DFT results

| Formula | Space group | System | Method | Result | observed |
|---|---|---|---|---|---|
| Ca16Mg12Ga | Cm | - | r2SCAN | plasma frequency ω_p 1.93 eV; v_F,rms 2.40 ×10⁵ m/s; product of electrical resistivity ρ and carrier mean free path λ 34.6 ×10⁻¹⁶ Ω m²; ħω_p,min 1.81 eV; ω_p,max 2.01 eV; figure of merit ρλ along the optimal transport axis 32.3 ×10⁻¹⁶ Ω m² | - |
| C16H12N6Pd | #14 | - | r2SCAN+rVV10 | formation energy relative to the convex hull 231 meV/atom; energy of cohesion 5.22 eV per atom; density 1.90 g/cm^3 | - |
| Nb2Ti2BaO6 | #123 | - | r2SCAN+U | intensity reflection coefficient at 450 nm 36 %; intensity reflection coefficient at 550 nm 41 %; intensity reflection coefficient at 633 nm 39 %; intensity reflection coefficient at 650 nm 40 % | - |
| rutile-type zirconia | - | - | r2SCAN | density 5.30 g/cm^3; energy of cohesion 7.47 eV per atom | ZrO2 (baddeleyite, P21/c): density 5.82 g/cm³ (measured specific gravity, natural mineral); ZrO2 (monoclinic, P21/c): cohesive energy 7.562 eV per atom (0 K) |
| t-aluminum fluoride | - | point defect F_i, growth conditions most conducive to defect formation | r2SCAN with HSE06 band edges | energy of defect formation with the Fermi level at the gap centre 1.17 eV | - |
| FePdPt4 | P4/mmm | - | r2SCAN | bandgap calculated with spin–orbit coupling (SOC) 0.00 eV | - |
| AgIrMg2 | #123 | - | r2SCAN | imaginary part of the interband dielectric function at 3 eV 13; imaginary part of the interband dielectric function at 5 eV 3.8 | - |
| SrSn(PO4)2 | C2/c | - | r2SCAN | heat capacity per unit mass at constant volume and 298 K 0.499 J/g·K | - |
| V2HfB6 | #162 | point defect Al_B, on 1 of 18 sublattice sites | TM | density of electronic states g(E) within roughly 0.4 eV on either side of the Fermi level 0.417 states/eV per atom | - |
| K3Rb3OTe2 | #42 | - | HSE06 | atomic volume 37 Å³ per atom | - |
| brucite-type nickel hydroxide (10-10) | - | outermost layer OH, subsurface Ni | r2SCAN+U+rVV10 | occupied surface-state energy relative to the VBM 0.14 eV; energy of the lowest unoccupied surface state below the CBM 0.80 eV; isotropic surface stress f (tensile positive) 1.0 N/m | - |
| V2RhAg2S6 | #2 | - | r2SCAN | 3p orbital population per S atom (occupied states) 4.6; band center ε_3p − E_VBM of occupied S states -3.40 eV | - |